Simulation summary

PET-MAD-S 1.6 (machine-learned potential) gives KNa2SbBr6 in P4/m a cell volume (10 atoms) of 360.0 Å³.
DFT-r2SCAN predicts that KLiZnP2O7 in P2_1/c has a unit cell volume (48 atoms) of 640.8 Å³.
DFT-r2SCAN predicts that PdAl7 in Cmcm has a unit-cell volume (Z = 4) of 500.2 Å³.
DFT-r2SCAN predicts that MgZn2Te3 in Imm2 has a unit cell volume (Z = 2) of 363.2 Å³ and a volume per atom of 30.27 Å³.